Within vdW-DF-cx, gamma-Sn3N4 is found to have a cell volume (56 atoms) of 773.4 Å³.

Within PET-OMat-S (machine-learned potential), rhombohedral perovskite AlPrO3 is found to have a conventional cell volume (hexagonal axes, 30 atoms) of 329.6 Å³.

Within vdW-DF3-opt1, NbMoRuNi (F-43m) is found to have a conventional cell volume (16 atoms) of 228.1 Å³.

AuAgBa2O4 (C2/m) was studied in DFT-HSE06, where its unit cell volume (Z = 2) equals 285.0 Å³ and its volume per atom equals 17.82 Å³.

Within DFT-r2SCAN, Ti2CuH2 (I4/mmm) is found to have a volume of the unit cell (10 atoms) of 99.80 Å³.

Pt3PdLu4P4 (Fmm2) was studied in SevenNet-0 (machine-learned potential), where its volume of the unit cell (48 atoms) equals 880.6 Å³ and its volume per atom equals 18.35 Å³.

Within DFT-PBEsol, Al4AsSb3 (P3m1) is found to have a cell volume of 221.4 Å³ and a number of formula units Z of 1.

Within r2SCAN+rVV10, RbPbHgBr5 (C2/c) is found to have a unit cell volume (32 atoms) of 1196 Å³.

GaSiSbTe (R3m) was studied in HSE06+D3, where its conventional cell volume (hexagonal axes, 12 atoms) equals 330.1 Å³.

PtAu4 (I4/m) was studied in DFT-PBEsol, where its volume of the conventional unit cell equals 165.6 Å³ and its number of formula units Z equals 2.

MoTi2N3 (Immm) was studied in DFT-PBEsol, where its unit cell volume (12 atoms) equals 113.7 Å³.

Within r2SCAN+rVV10, Ga3HgTe2 (P3m1) is found to have a cell volume of 171.5 Å³ and a number of formula units Z of 1.